Simulation summary

[r²SCAN+rVV10] NaGaBr4 (I41/a): crystal density = 3.90 g/cm³, energy above the lowest-energy combination of other phases = 30 meV/atom, atomisation energy per atom = 2.90 eV per atom